DFT results

rhombohedral CHf2Pb2 (space group #166) | hybrid DFT (HSE06) | unit cell volume (hexagonal axes, Z = 3): 324.2 Å³
orthorhombic Br4Li2Sr (space group #62) | DFT (r2SCAN) | unit-cell volume: 717.9 Å³ | number of atoms in the cell: 28 | volume per atom: 25.64 Å³